Computed values

Formula	Symmetry	Method	Remark	Magnetic moment per formula unit [μB]
hexagonal BaRh$_{6}$B$_{4}$	P6/mmm, hexagonal	r2SCAN meta-GGA	-	0.00
hexagonal LuCo$_{5}$	P6/mmm, hexagonal	DFT (PBE)	-	7.2
tetragonal CoZn$_{3}$	I4/mmm, tetragonal	r2SCAN meta-GGA	-	1.0
cubic Tl$_{3}$ScF$_{6}$	Fm$\bar{3}$m, cubic	r2SCAN0	-	0.00
RhSbSe	P213	r2SCAN meta-GGA	-	0.00
trigonal BaSrFe$_{4}$O$_{8}$	P$\bar{3}$1m, trigonal	HSE06 hybrid DFT	not the ground state	20.00
orthorhombic AgRh$_{2}$F$_{7}$	Imma, orthorhombic	r2SCAN meta-GGA	-	0.00
monoclinic InCr$_{5}$Se$_{8}$	Cm, monoclinic	r2SCAN meta-GGA	-	15.00
hexagonal Ti$_{2}$BS	P6$_{3}$/mmc, hexagonal	r2SCAN meta-GGA	-	0.00
Zr2Ti2VN5	Imm2	vdW-DF-cx	-	0.43
trigonal Rb$_{2}$CrF$_{6}$	P$\bar{3}$m1, trigonal	r2SCAN+U	the magnetic order is undecided	2.00
BaSr10Ca6	P-31m	r2SCAN meta-GGA	-	1.03
cubic LiTiCu$_{2}$	Fm$\bar{3}$m, cubic	r2SCAN meta-GGA	-	0.00
tetragonal Zr$_{2}$TcAl	P4/mmm, tetragonal	r2SCAN meta-GGA	-	0.00
orthorhombic Mn$_{6}$PAs$_{3}$	Cmc2$_{1}$, orthorhombic	DFT (PBE)	another spin order may be lower	14.31
tetragonal Sc$_{4}$TeS$_{4}$	I4/m, tetragonal	r2SCAN meta-GGA	-	0.00
tetragonal AuInTe$_{2}$	I$\bar{4}$2m, tetragonal	r2SCAN meta-GGA	-	0.00
orthorhombic Y$_{3}$IrIn	Fmmm, orthorhombic	r2SCAN meta-GGA	-	0.2
trigonal LiCuMgTe$_{2}$	P3m1, trigonal	DFT (PBE)	-	0.00
tetragonal Li$_{2}$CdSnTe$_{4}$	I$\bar{4}$, tetragonal	r2SCAN+rVV10	-	0.00
monoclinic VMn$_{4}$CdO$_{8}$	C2, monoclinic	r2SCAN meta-GGA	-	0.00
HfZrTi	P63/mmc	r2SCAN meta-GGA	-	0.00
rhombohedral manganese hexafluorotitanate (MnTiF$_{6}$)	R$\bar{3}$, rhombohedral	r2SCAN+U	-	0.00
triclinic CsSe$_{4}$S$_{5}$	P1, triclinic	r2SCAN+rVV10	-	0.00
orthorhombic Ti$_{8}$Sn$_{15}$TeO$_{48}$	Cmm2, orthorhombic	HSE06 hybrid DFT	-	0.00
trigonal VMn$_{3}$Ga$_{2}$C$_{2}$	P3m1, trigonal	r2SCAN meta-GGA	-	0.00
PdAl15W8O48	C2	HSE06 hybrid DFT	the magnetic order is undecided	1.00
tetragonal LaTi$_{2}$In$_{3}$	P4/mmm, tetragonal	HSE06 hybrid DFT	another spin order may be lower	3.11
orthorhombic Sc$_{3}$Mg$_{3}$In$_{2}$	Amm2, orthorhombic	r2SCAN meta-GGA	-	0.00
tetragonal Ca$_{2}$MgCrN$_{4}$	I$\bar{4}$, tetragonal	r2SCAN+rVV10	-	0.00
tetragonal NaBiSe$_{2}$	P4$_{1}$2$_{1}$2, tetragonal	r2SCAN+rVV10	-	0.00
hexagonal TiCoSi	P$\bar{6}$2m, hexagonal	r2SCAN+rVV10	-	0.00